Simulation summary

CaN$_{2}$I$_{2}$ (space group C2/m, monoclinic) by r²SCAN shifted to the HSE06 gap with spin–orbit coupling => refractive index at 589 nm at 6° to the c axis 1.76, refractive index along the b axis at 589 nm 1.80, refractive index (589 nm, nearly ⊥ bc plane) 1.85
ZnRuCl$_{6}$ (space group C2/m, monoclinic) by r²SCAN+rVV10 shifted to the HSE06 gap => n(589 nm, E nearly ⊥ ac) 2.18, refractive index n at 55° from [100] (λ = 589 nm) 2.39, refractive index at 589 nm at 34° to the c axis 2.80
CdMn$_{2}$SnO$_{6}$ (space group R3, rhombohedral) by r²SCAN+U shifted to the HSE06 gap => n(E ⊥ c) at 589 nm 3.43, index of refraction along c at a wavelength of 589 nm 3.94
RbZn$_{4}$As$_{2}$P (space group P4/mmm, tetragonal) by r²SCAN shifted to the HSE06 gap => n(E ⊥ c) at 589 nm 3.59, index of refraction along c at a wavelength of 589 nm 3.44